Simulation summary

LuPdAl in P-62m was studied in DFT (r2SCAN), where its energy above hull (E_hull) equals 16 meV per atom, its cohesive energy (E_coh) equals 4.91 eV atom⁻¹, its electronic density of states at the Fermi level N(E_F) equals 0.57 per eV per atom, its γ_band equals 4.05 mJ/(mol K²) and its density ρ equals 9.03 g cm⁻³.

Within PBEsol+DMFT at 600 K with a fixed double counting, NiRh3 in I4/mmm is found to have a smaller of the magnetic-ion shares of the valence and conduction band edge states in DMFT, taken as 0 when no gap exists or a wide band sets it of 0.00 % and an electronic heat capacity coefficient by DMFT of 24.12 mJ/(mol K²).